## BaCaOsO$_6$ [P3, no. 143]
HSE06 results
remark: doubtful: it includes the strain energy of another functional's geometry
ΔE$_{mix}$ vs. P$\bar{3}$ Ca$_2$OsO$_6$ and P$\bar{3}$ Ba$_2$OsO$_6$: 35.12 meV/atom